First-principles data

Compound & Space group & Theory & Result \\
\hline
InSb(110)/BaSnO$_3$(110), lattice match 2 & - & r²SCAN+rVV10 & work of separation 1.02 J/m²; shortest distance across 1.98 Å; interface dipole -0.585 eV \\
triclinic C$_8$H$_{10}$N$_4$O$_5$ & No. 2 & r²SCAN+rVV10 & elastic constant (C11) 31.5 GPa; elastic constant (C12) 14.0 GPa; elastic constant (C13) 20.6 GPa; elastic constant (C22) 21.3 GPa; elastic constant (C23) 14.0 GPa; elastic constant (C33) 45.2 GPa \\